DFT results

formula  space group  case  observed  functional  remark  result
4H-SiC  P6₃mc  As_Si-Si_C associate  -  DFT (r2SCAN)  As_Si–Si_C(+1) can rearrange into a lower defect; As_Si–Si_C can rearrange into a lower defect  (+1/−1) transition level above the valence band 2.65 eV
tetragonal NaTlTe₂  P4̄m2  -  -  hybrid DFT (HSE06)  -  volume 40 Å³ per atom
Fm3̄m SrO(100) grown on Fd3̄m C(100)  -  -  -  r2SCAN+rVV10  -  smallest cross-interface atomic separation 2.98 Å; interface dipole Δ -1.10 eV
α-MoB₂  -  under uniaxial strain of -1% in the [11̄00] direction  unstrained MoB2 (hexagonal, P6/mmm): a = 3, c = 3.1 Å, density 7.78 g/cm³ (theoretical density)  DFT (r2SCAN)  -  lattice parameter along the a axis 2.994 Å; c 3.344 Å; theoretical density 7.483 g/cm³; average distance from each atom to its closest neighbor 1.952 Å; shortest bond length from B to its first coordination sphere 1.727 Å; maximum distance from B to its first-shell neighbors 1.736 Å
tetragonal ZrZnAl₂  P4/mmm  (111) slab  -  RPBE  on (111), C next to Al and Zr, O to Zr  DFT-RPBE CO₂ dissociation barrier starting from the gas-phase molecule 0.10 eV
trigonal InAl₃P₃Bi  P3m1  P = 1.5 GPa  -  N12  -  volume 23 Å³ per atom
orthorhombic CsPO₂F₂  Pnma  -  -  DFT (r2SCAN)  -  oxygen electric field gradient (Vzz) 7.63 ×10²¹ V/m²; EFG asymmetry (O) 0.22; O quadrupolar coupling magnitude 4.72 MHz; position of the highest-frequency peak in the oxygen NQR spectrum 1.40 MHz
CsNi2F6  Fd-3m  -  -  r2SCAN+U  without LO-TO splitting  ω_max(Γ) 529 cm⁻¹
monoclinic RbLiMnCl₄  P2₁/m  -  -  hybrid DFT (HSE06)  -  calculated min. direct gap 5.70 eV
tetragonal CaPt₂In₇  I4/mmm  -  -  DFT (r2SCAN)  -  absorptive part of the interband relative permittivity at 3 eV 10; absorptive part of the interband relative permittivity at 5 eV 5.6
orthorhombic Sc₄PtGe₃  Pmm2  (001) slab  -  DFT (r2SCAN)  -  specific surface energy 1.0 J/m^2
tetragonal TiV₂  I4/mmm  -  -  DFT (r2SCAN)  -  mean atoms-in-molecules (AIM) charge on Ti 0.76 e; mean atoms-in-molecules (AIM) charge on V -0.38 e
monoclinic BaAgVS₄  P2₁/m  conduction-band electrons  -  r2SCAN+SOC  The undoped crystal's own electrons and holes change the coefficient by 10 μV/K or more up to 10¹⁸ per cm³ at 900 K, and the second set's often at heavier doping and lower temperature too. Those values hang on the gap, and on giving electrons and holes the same relaxation time. r2SCAN usually makes a gap too narrow  peak relaxation-time-normalized power factor at 300 K with S at least 100 μV K⁻¹ in absolute value 6.6 ×10¹⁰ W/(m K² s)
trigonal Fe₇Ni₂  P3̄m1  -  -  DFT (r2SCAN)  -  plasma frequency 6.35 eV; RMS Fermi velocity 5.64 ×10⁵ m/s; ρ·λ 9.76 ×10⁻¹⁶ Ω m²; ωp,min 6.25 eV; Drude plasma energy (maximum over directions) 6.54 eV; ρλ product along the best axis 8.22 ×10⁻¹⁶ Ω m²
tetragonal ordered AlSb₀.₅As₀.₅  P4̄m2  Al 2p, reference: aluminium, in space group 225  -  DFT (r2SCAN)  -  binding energy EB (E_VBM = 0) 72.90 eV; BE shift 0.20 eV; initial-state contribution to the binding energy shift -0.29 eV; screening contribution to the core-level shift 0.49 eV
IrPTe  Pmn21  -  -  DFT (PBEsol)  -  volume 19 Å³ per atom